Calculated properties

1. La₃PdGa in No. 65: r2SCAN meta-GGA volume of the conventional unit cell (Z = 4) 571.6 Å³, volume per atom 28.58 Å³
2. Ra₃SrV₂W₂O₁₂ in No. 148: r²SCANh volume of the conventional unit cell (hexagonal axes, Z = 6) 1679 Å³, volume per atom 13.99 Å³
3. MgCu₂ZrO₄ in No. 187: PET-OMat-S (machine-learned potential) volume of the conventional unit cell (Z = 1) 99.84 Å³
4. Ti₆Ru₂ZnCd₃ in No. 107: DFT (PBEsol) volume of the conventional unit cell (24 atoms) 389.4 Å³
5. RbCdBiBr6 in P312: PET-OMAD-S (machine-learned potential) volume of the conventional unit cell 339.5 Å³, number of atoms in the cell 9, volume per atom 37.72 Å³
6. LiGaO₂ in No. 141: r²SCAN+rVV10 volume of the conventional unit cell 136.6 Å³, number of atoms in the cell 16
7. C₄SO₇ in No. 146: MACE-MPA-0 (machine-learned potential) volume of the conventional unit cell (hexagonal axes, Z = 3) 445.3 Å³, volume per atom 12.37 Å³
8. MnSbS₂Br in No. 12: r²SCAN+rVV10 volume of the conventional unit cell 456.4 Å³, number of atoms in the cell 20
9. Cu₃Mn(PO₄)₄ in No. 6: r²SCAN+U volume of the conventional unit cell (Z = 1) 294.5 Å³, volume per atom 12.27 Å³
10. zinc blende BAs: PET-OMAD-S+D3(BJ) (machine-learned potential) volume of the conventional unit cell (Z = 4) 106.5 Å³
11. Sr₂AgAu₃Bi₄ in No. 115: r²SCAN+rVV10 volume of the conventional unit cell (10 atoms) 276.2 Å³, volume per atom 27.62 Å³
12. AuIrTe₄ in No. 10: r²SCANh volume of the conventional unit cell (6 atoms) 164.6 Å³, volume per atom 27.44 Å³
13. Ti₃Co₄Ge₂Si₂ in No. 71: r2SCAN meta-GGA volume of the conventional unit cell (22 atoms) 287.8 Å³
14. Ag₂H₆As₂IBr in No. 6: DFT (PBEsol) volume of the conventional unit cell 216.1 Å³, number of formula units Z 1, volume per atom 18.01 Å³
15. CoNiIn₂ in No. 156: DFT (PBEsol) volume of the conventional unit cell (4 atoms) 66.99 Å³
16. wurtzite GaP in P63mc: MACE-MPA-0 (machine-learned potential) volume of the conventional unit cell 83.96 Å³, number of atoms in the cell 4, volume per atom 20.99 Å³
17. Ni₅Be₂Al in No. 123: r2SCAN meta-GGA volume of the conventional unit cell (Z = 1) 78.56 Å³
18. Au₄BC in No. 123: HISS volume of the conventional unit cell 89.08 Å³, number of formula units Z 1
19. Co2Pt in P-3m1: EAM (force field) volume of the conventional unit cell (Z = 1) 37.15 Å³
20. Pb₂Sn₂HgS₅ in No. 160: MACE-MPA-0 (machine-learned potential) volume of the conventional unit cell (hexagonal axes, 30 atoms) 756.0 Å³
21. Fe₃Ni₈ in No. 12: EAM (force field) volume of the conventional unit cell 231.3 Å³, number of atoms in the cell 22
22. Fe4Pt3 in I4/mmm: MACE-MPA-0 (machine-learned potential) volume of the conventional unit cell 192.9 Å³, number of atoms in the cell 14
23. CaCdIn10 in P6/mmm: r2SCAN meta-GGA volume of the conventional unit cell 344.0 Å³, number of atoms in the cell 12
24. Ta₄Pt in No. 69: DFT (PBEsol) volume of the conventional unit cell (20 atoms) 341.6 Å³